Calculated properties

Task: estimate the r2SCAN meta-GGA result for MgCoSn4 (No. 140).
Answer: convex hull distance ΔE_hull 127 meV/atom, crystal binding energy relative to isolated atoms 3.18 eV atom⁻¹, DOS at EF 0.29 per eV per atom, Sommerfeld parameter γ from the bare DOS at EF 4.14 mJ/(mol K²), density ρ 7.11 g cm⁻³ and ΔEf with SOC 0.065 eV atom⁻¹

Q: What does r2SCAN meta-GGA give for Pd3Au2Zn2 (C2/m)?
A: The convex hull distance ΔE_hull is 63 meV/atom, the crystal binding energy relative to isolated atoms is 3.50 eV atom⁻¹, the DOS at EF is 0.35 per eV per atom, the Sommerfeld parameter γ from the bare DOS at EF is 5.81 mJ/(mol K²), the density ρ is 13.09 g cm⁻³ and the ΔEf with SOC is -0.345 eV atom⁻¹.